Computed values

When a F substitutional on S (F(S)) in Cu2HgS2Se2Si in Fmm2, No. 42 is calculated with HSE06, the (1+/1-) transition level above the valence band is 1.19 eV and the (1+/1-) transition level below the conduction band is 0.13 eV. We ran HSE06 on H at an interstitial site (H(i)) in double perovskite Ca3O6Te and found that its (1+/1-) transition level above the valence band is 3.98 eV and its (1+/1-) transition level below the conduction band is 1.48 eV. We ran r²SCAN with HSE06 band edges on a F substitutional on O (F(O)) in GaO4V in C2/m, No. 12 (4i site at (0.37, 0, 0.3)) (remark: further charges may be stable) and found that its (1+/0) donor level above the valence band is 2.92 eV and its (1+/0) donor level below the conduction band is 0.79 eV. When a Mg substitutional on In (Mg(In)) in AgAsIn2S2 in I-4m2, No. 119 is calculated with HSE06, the (0/1-) acceptor level above the valence band is 0.06 eV and the (0/1-) acceptor level below the conduction band is 0.74 eV. We ran HSE06 on antisite N on the Al sublattice (N(Al)) in Al2GaN3 in Cm, No. 8 (Wyckoff position 2a (0.67, 0, 0.33)) (remark: further charges may be stable) and found that its (1-/2-) double acceptor level above the valence band is 3.86 eV and its (1-/2-) double acceptor level below the conduction band is 0.82 eV. We ran HSE06 on P on Se's site in Nb2Se9 in P-1 (site 2i at 0.08 0.84 0.17) and found that its (0/1-) acceptor level above the valence band is 0.90 eV and its (0/1-) acceptor level below the conduction band is 0.58 eV. When antisite F on the O sublattice (F(O)) in Ba2FO3Sc in I4mm, No. 107 (Wyckoff position 2a (0, 0, 0.48)) is calculated with r²SCAN with HSE06 band edges, the (1+/1-) transition level above the valence band is 4.60 eV and the (1+/1-) transition level below the conduction band is 0.44 eV. When a missing In atom (v(In)) in InO6Y3 in R-3, No. 148 (site 3b, x/a = 0, y/b = 0, z/c = 0.5) is calculated with HSE06, the (2-/3-) triple acceptor level above the valence band is 1.63 eV and the (2-/3-) triple acceptor level below the conduction band is 3.57 eV. We ran r²SCAN with HSE06 band edges on a Sn substitutional on As (Sn(As)) in As4FeSi4 in P1, No. 1 (Wyckoff position 1a (0.33, 0.23, 0.77)) and found that its (0/1-) acceptor level above the valence band is 0.95 eV and its (0/1-) acceptor level below the conduction band is 0.79 eV. When a Co substitutional on Sr (Co(Sr)) in Au2O4Sr in I4_1/a, No. 88 is calculated with r²SCAN with HSE06 band edges, the (1+/0) donor level above the valence band is 0.86 eV and the (1+/0) donor level below the conduction band is 2.40 eV. We ran HSE06 on an O interstitial (O(i)) in orthorhombic perovskite AlO3Sc (remark: further charges may be stable) and found that its (1+/0) donor level above the valence band is 0.84 eV, its (1+/0) donor level below the conduction band is 5.74 eV, its (0/2-) transition level above the valence band is 3.62 eV and its (0/2-) transition level below the conduction band is 2.95 eV. We ran HSE06 on In on Cd's site in Na14Cd2O9 in P-3 and found that its (1+/0) donor level above the valence band is 2.79 eV and its (1+/0) donor level below the conduction band is 0.09 eV.